DFT results

Formula  Space group  Case  Functional  Remark  Result
monoclinic MnCoPd2Ni2 intermetallic  P2/m  -  HSE  -  density of states within about 0.2 eV of the Fermi level 0.217 states/eV per atom; spin polarisation near the Fermi level -13.23 %; largest spin moment on one atom 4.128 μB
ZrCo2As2  I4/mmm  on the lattice of ZrCo2P2  HSE  -  density of states within about 0.2 eV of the Fermi level 0.210 states/eV per atom; spin polarisation near the Fermi level -25.91 %; largest spin moment on one atom 0.842 μB
tetragonal Hf2Nb2In intermetallic  I4/mmm  -  r²SCAN  -  density of states within about 0.2 eV of the Fermi level 0.838 states/eV per atom; Drude plasma energy (mean over directions) 4.763 eV; Drude plasma energy (in the basal plane) 5.619 eV; Drude plasma energy (along c) 2.221 eV; resistivity times mean free path, ρλ (mean over directions) 10.51 10⁻¹⁶ Ω m²; resistivity times mean free path, ρλ (in the basal plane) 7.610 10⁻¹⁶ Ω m²
tetragonal U2PtC2 (uranium platinum carbide)  I4/mmm  -  GGA-PBEsol  -  density of states within about 0.2 eV of the Fermi level 1.762 states/eV per atom; spin polarisation near the Fermi level 65.92 %; largest spin moment on one atom 0.879 μB
trigonal molybdenum hemicarbide  P-31m  -  TM  -  density of states within about 0.2 eV of the Fermi level 0.662 states/eV per atom
orthorhombic Ti2VSi3 (titanium vanadium silicide)  Amm2  (010) plane strained biaxially by -0.5%  LDA (VWN)  -  density of states within about 0.2 eV of the Fermi level 0.677 states/eV per atom
tetragonal Ba3Mg2Zn intermetallic  P4/mmm  (110) surface, 11.6 Å thick  HSE  doubtful  density of states within about 0.2 eV of the Fermi level 0.961 states/eV per atom
tetragonal YNi5Al2 intermetallic  I4/mmm  -  SG4  -  density of states within about 0.2 eV of the Fermi level 0.379 states/eV per atom
B2 RuGa  -  (001) plane strained biaxially by -0.75%  DFT-LDA  -  density of states within about 0.2 eV of the Fermi level 0.881 states/eV per atom; mean Fermi velocity 4.899 10⁵ m/s
rhombohedral Y3C (yttrium carbide)  R-3m  -  WC  -  density of states within about 0.2 eV of the Fermi level 1.147 states/eV per atom; mean Fermi velocity 1.838 10⁵ m/s
orthorhombic CsHgZnSe2 (cesium mercury zinc selenide)  Cmme  -  r²SCAN+D4  -  density of states within about 0.2 eV of the Fermi level 0.630 states/eV per atom
cubic Mg2Y6N (magnesium yttrium nitride)  Fm-3m  -  GGA-PBEsol  -  density of states within about 0.2 eV of the Fermi level 1.193 states/eV per atom
trigonal Cr2NbMoN4 (chromium niobium molybdenum nitride)  P3m1  -  HSE  -  density of states within about 0.2 eV of the Fermi level 0.376 states/eV per atom
tetragonal AgAuGaBO4  I-4  -  r²SCAN  -  density of states within about 0.2 eV of the Fermi level 0.312 states/eV per atom
WAlO4  Cmmm  -4.5% uniaxial strain along [001]  DFT-LDA  -  density of states within about 0.2 eV of the Fermi level 0.199 states/eV per atom
Au2In2PdSb  R3m  -  r²SCAN+SOC  -  density of states within about 0.2 eV of the Fermi level 0.400 states/eV per atom
tetragonal NbMoAl6 intermetallic  P4/mmm  -4.5% [001] uniaxial strain, lateral dimensions fixed  rVV10  -  density of states within about 0.2 eV of the Fermi level 0.493 states/eV per atom; energy relative to the unstrained cell 27.41 meV/atom; uniaxial stress, positive in tension -13.11 GPa
WRu4Al3  I4/mmm  -  PBEsol+SOC  -  density of states within about 0.2 eV of the Fermi level 0.350 states/eV per atom